When Sc3Ru2Pt (P4/mmm) is calculated with r2SCAN, the conventional cell volume is 100.0 Å³, the number of atoms in the cell is 6 and the volume per atom is 16.67 Å³. When sulvanite Cu3VS4 (P-43m) is calculated with PBE, the unit-cell volume (Z = 1) is 160.3 Å³. When RhMn₄Ta (F4̄3m, no. 216) is calculated with PBEsol, the cell volume V (Z = 4) is 288.6 Å³ and the volume per atom is 12.02 Å³. When Ga₄NP₂Sb (P3m1, no. 156) is calculated with mBEEF, the unit cell volume is 160.3 Å³ and the number of atoms in the cell is 8. We ran r2SCAN+rVV10 on Hf₆Ge₇Se₇ (P4/nmm, no. 129) and found that its unit-cell volume (40 atoms) is 758.8 Å³. When VH₄O₂I₂ (C2/m, no. 12) is calculated with MS-B86bl, the unit cell volume (Z = 2) is 365.7 Å³. We ran PBE+D3(BJ) on BaCO₃ (Pnma, no. 62) and found that its conventional cell volume is 315.9 Å³ and its number of atoms in the cell is 20. When PdCoZr₄ (P4/mmm, no. 123) is calculated with HSE06 (remark: doubtful), the conventional cell volume is 117.1 Å³ and the number of formula units Z is 1. When In₂BAs₃ (P3m1, no. 156) is calculated with PBE, the cell volume V is 145.8 Å³ and the number of formula units Z is 1. When wurtzite ZnS (P63mc) is calculated with PET-MAD-S 1.6+D3(BJ) (machine-learned potential), the unit cell volume is 77.19 Å³, the number of atoms in the cell is 4 and the volume per atom is 19.30 Å³. When KHBr₂ (I4/mcm, no. 140) is calculated with PET-MAD-S 1.6 (machine-learned potential), the conventional cell volume (Z = 4) is 443.3 Å³. We ran HSE06 on HfLi₂Ca₂Se₅ (C2/m, no. 12) and found that its unit cell volume (20 atoms) is 454.5 Å³. When Pb₄Pt₃RhLa₂ (P4̄m2, no. 115) is calculated with PBEsol, the volume of the conventional unit cell is 235.7 Å³ and the number of formula units Z is 1. When V₃ZrO₉ (C2/c, no. 15) is calculated with r2SCAN, the volume of the conventional unit cell is 883.5 Å³ and the number of formula units Z is 4. When Cs2Pd3S4 (Fmmm) is calculated with r2SCAN+rVV10, the unit cell volume (Z = 4) is 932.8 Å³. We ran r2SCAN on Ti4AuGa2Al9 (I4/mmm) and found that its cell volume V (Z = 2) is 492.2 Å³. We ran PBE on CdAu₂Ba₂Cs (P4/mmm, no. 123) and found that its unit cell volume (Z = 1) is 229.7 Å³ and its volume per atom is 38.28 Å³. When TiSi₄C₅ (P3m1, no. 156) is calculated with r2SCAN, the unit cell volume is 108.7 Å³ and the number of atoms in the cell is 10. We ran PBEsol on MoNb₇ (Pm3̄, no. 200) and found that its volume of the conventional unit cell is 140.1 Å³ and its number of atoms in the cell is 8. When Al₂CoFe₄ (R3̄m, no. 166) is calculated with r2SCAN, the unit cell volume (hexagonal axes, Z = 6) is 502.7 Å³. When CoSc₂Si₂ (C2/m, no. 12) is calculated with r2SCAN, the unit cell volume is 321.0 Å³ and the number of atoms in the cell is 20. When PaAgRbSe₃ (Cmcm, no. 63) is calculated with r2SCAN+rVV10, the cell volume V is 690.7 Å³ and the number of formula units Z is 4. We ran LDA on ZrB2C (R-3m) and found that its cell volume V (hexagonal axes) is 347.2 Å³ and its number of formula units Z is 9. We ran r2SCAN+rVV10 on HfCa₄As₄ (C2/c, no. 15) and found that its conventional cell volume is 1696 Å³ and its number of atoms in the cell is 72. When LaAl2Si2 (P-3m1) is calculated with HSE06, the cell volume V is 108.2 Å³ and the number of formula units Z is 1. We ran r2SCAN on NaTaN2 (R-3m) and found that its volume of the conventional unit cell (hexagonal axes, 12 atoms) is 142.7 Å³. We ran r2SCAN+U on PuCaNaF₆ (P3, no. 143) and found that its volume of the conventional unit cell is 116.9 Å³, its number of atoms in the cell is 9 and its volume per atom is 12.99 Å³. We ran PBEsol on Rh₃CoAs₄S₄ (R3, no. 146) and found that its cell volume (hexagonal axes, 36 atoms) is 555.2 Å³. We ran PET-OMAD-S (machine-learned potential) on MgCs₂ICl₃ (Immm, no. 71) and found that its volume of the unit cell is 489.1 Å³ and its number of atoms in the cell is 14. We ran MACE-MPA-0 (machine-learned potential) on Al₃Pt₃BC (Amm2, no. 38) (remark: doubtful: it relaxed to a cell whose proportions differ from the given one's by over 8%) and found that its unit cell volume (16 atoms) is 252.2 Å³. We ran PET-MAD-S 1.6+D3(BJ) (machine-learned potential) on NaCsSeF₆ (P312, no. 149) and found that its unit-cell volume (9 atoms) is 178.6 Å³. We ran PBEsol on In5AgCu (I4mm) and found that its cell volume V is 298.5 Å³ and its number of atoms in the cell is 14.